Calculated properties

r²SCAN run on ZnBeSe2 [Pmc21] finished: zz component of the Zn electric-field-gradient tensor in its principal axis system = -1.12 ×10²¹ V/m², asymmetry parameter η of the Zn EFG tensor = 0.11, modulus of the zinc nuclear quadrupole coupling e²Qq/h = 3.31 MHz, highest-frequency Zn NQR line = 0.991 MHz, zz component of the Be electric-field-gradient tensor in its principal axis system = 0.058 ×10²¹ V/m², asymmetry parameter η of the Be EFG tensor = 0.83
r²SCAN with HSE06 band edges run on Eu on BeTe(110) (remark: this method failed a lab check: a barrier's change between two contacts on one III–V crystal; this method failed a lab check: a barrier's change between two nitrides or other such compounds on Si or Ge) finished: electron Schottky barrier = 1.17 eV, hole Schottky barrier = 1.24 eV
r²SCAN+U+rVV10 run on K2InMoF6 [Pmmn, No. 59] finished: cell volume per atom = 19 A^3/atom
HSE run on t-ZrO2 finished: computed Eg = 5.7 eV [lab value: band gap 5.8 eV (tetragonal)]
r²SCAN run on Dy2MgSi2 [P4/mbm] finished: bulk modulus B0 = 83 GPa
HSE run on NaPbB5O9 [P21/c], Be on B's site, site 4e at 0.33 0.11 0.73 finished: (1+/0) donor level above the valence band = 0.64 eV, (1+/0) donor level below the conduction band = 5.30 eV, (0/1−) acceptor level above the valence band = 0.97 eV, (0/1−) acceptor level below the conduction band = 4.98 eV
r²SCAN run on α-GaN, F_N-Sc_Ga complex finished: minimum computed energy of the pair at 3.23 Å relative to the pair at its shortest separation (total charge +2) = 0.24 eV, minimum computed energy of the pair at 3.73 Å relative to the pair at its shortest separation (total charge +2) = 0.30 eV, minimum computed energy of the pair at 3.74 Å relative to the pair at its shortest separation (total charge +2) = 0.30 eV, minimum computed energy of the pair at 4.54 Å relative to the pair at its shortest separation (total charge +2) = 0.35 eV
r²SCAN run on CsBF4 [Pnma, No. 62] finished: high-frequency edge of the phonon DOS = 1154 cm-1, zone-center wavenumber νLO of the highest longitudinal mode = 1154 cm-1, mean vibrational frequency = 382 cm-1, TD derived from the average phonon frequency = 733 K, largest phonon band gap = 252 cm-1, vibrational energy at 0 K = 71.0 meV atom⁻¹
PBEsol+D3 run on CTe2 [P42/mnm, No. 136] (remark: doubtful: the gap is so narrow that the bands may be inverted) finished: electron effective mass m* = 0.47 m_0
HSE run on ZrNiCuAl [P-3m1, No. 164], Ga_Al (next to 6 Ni), 1 in 8 finished: density of states within about 0.4 eV of the Fermi energy = 0.395 states/eV per atom
HSE run on heidornite (Na2Ca3B5O8(SO4)2(OH)2Cl), Be_B, site 4e at 0 0.81 0.25 (remark: further charges may be stable) finished: (0/1−) acceptor level above the valence band = 1.49 eV, (0/1−) acceptor level below the conduction band = 6.02 eV
r²SCAN run on Ba2RhPd3In4 [P-4m2, No. 115] finished: avg. Bader charge (Ba) = 1.28 e, avg. Bader charge (Rh) = -0.84 e, avg. Bader charge (Pd) = -0.90 e, avg. Bader charge (In) = 0.25 e